First-principles data

GaAl2 in I4/mmm / PET-OMAD-S (machine-learned potential) / volume of the unit cell 98.75 Å³ / number of atoms in the cell 6
chalcopyrite LiAlTe$_2$ / r2SCAN+rVV10 / cell volume V (16 atoms) 474.4 Å³ / volume per atom 29.65 Å³
ordered LaP$_{0.2}$Sb$_{0.8}$ in I4/mmm / r²SCAN / cell volume V (20 atoms) 677.0 Å³
HfTiVN3 in Imm2 / r²SCAN / conventional cell volume (12 atoms) 120.4 Å³
BeF$_2$ in P6$_2$22 / SevenNet-0 (machine-learned potential) / unit cell volume (Z = 3) 112.2 Å³
LiYCu2As2 in P-3m1 / r²SCAN / unit cell volume (6 atoms) 98.34 Å³ / volume per atom 16.39 Å³
Al6N3PAs2 in Cm / GGA-PBEsol / unit-cell volume (24 atoms) 365.7 Å³
Ni$_2$FeCo in I$\bar{4}$m2 / LDA / unit cell volume 81.54 Å³ / number of atoms in the cell 8 / volume per atom 10.19 Å³
ScMn$_4$Pd$_{15}$ in P4/mmm / r²SCAN / unit cell volume 300.6 Å³ / number of formula units Z 1
Ba$_3$NiO$_4$ in I4/mmm / r²SCAN / unit cell volume 276.5 Å³ / number of formula units Z 2 / volume per atom 17.28 Å³
Ba15Ti16N32 in P4mm / r²SCAN / unit-cell volume (Z = 1) 1017 Å³ / volume per atom 16.15 Å³
Ti$_4$GaGe in P$\bar{6}$ / revTPSS / volume of the unit cell (18 atoms) 289.8 Å³
SrAg$_5$Ga in I$\bar{4}$m2 / r²SCAN / unit cell volume 279.3 Å³ / number of atoms in the cell 14 / volume per atom 19.95 Å³
V6O13 in P-1 / HSE06 / cell volume 217.7 Å³ / number of formula units Z 1
Ta$_2$Zr$_3$Al in R32 / GGA-PBEsol / unit-cell volume (hexagonal axes) 350.3 Å³ / number of formula units Z 3
SnGe$_6$C in R3m / HSE06 / unit cell volume (hexagonal axes, 24 atoms) 507.0 Å³
Cu2MgSiS4 in Pmn21 / vdW-DF2 / cell volume 327.7 Å³ / number of atoms in the cell 16 / volume per atom 20.48 Å³
C$_{14}$H$_{14}$N$_4$O$_6$ in P$\bar{1}$ / r2SCAN+D3(BJ) / volume of the conventional unit cell (38 atoms) 329.4 Å³ / volume per atom 8.669 Å³
diaboleite (H$_4$Pb$_2$CuO$_4$Cl$_2$) / GGA-PBEsol / unit-cell volume 185.3 Å³ / number of formula units Z 1 / volume per atom 14.25 Å³
Ba$_3$Al$_8$SnTe$_{16}$ in C2 / r²SCAN / cell volume 1987 Å³ / number of formula units Z 2
Mg15ZnS16 in Im-3m / r2SCANh / unit cell volume 1117 Å³ / number of atoms in the cell 64
BaRhAsO$_6$ in P312 / LDA / conventional cell volume 124.7 Å³ / number of formula units Z 1
Ba$_3$TiZr$_2$O$_9$ in P$\bar{3}$m1 / r²SCAN / unit-cell volume (Z = 1) 211.6 Å³ / volume per atom 14.11 Å³
Li2MgCl2Br2 in Cmmm / GGA-PBEsol / conventional cell volume (14 atoms) 292.5 Å³ / volume per atom 20.89 Å³
ordered Ta$_{0.5}$Nb$_{0.5}$SiC$_2$ in P3m1 / PET-OMat-S (machine-learned potential) / unit cell volume (8 atoms) 99.44 Å³ / volume per atom 12.43 Å³
Hf$_2$RhGe$_2$ in C2/m / r²SCAN / volume of the conventional unit cell 345.0 Å³ / number of atoms in the cell 20 / volume per atom 17.25 Å³
Na$_2$Te$_2$ in P6$_3$/mmc / r2SCAN+rVV10 / conventional cell volume (Z = 2) 250.8 Å³
Au$_2$Cu in Cmcm / PET-MAD-S 1.6 (machine-learned potential) / volume of the conventional unit cell 189.5 Å³ / number of formula units Z 4
Cu$_2$NpCl$_6$ in P2$_1$/c / r2SCAN+U+rVV10 / unit cell volume (18 atoms) 432.9 Å³
LaPtIn3 in Fmm2 / MACE-MPA-0 (machine-learned potential) / volume of the conventional unit cell (20 atoms) 504.4 Å³
Ti3AuZn2 in P4mm / vdW-DF3-opt1 / cell volume V 93.37 Å³ / number of formula units Z 1
zinc-blende GeSi in F$\bar{4}$3m / HSE06 / unit cell volume 171.0 Å³ / number of formula units Z 4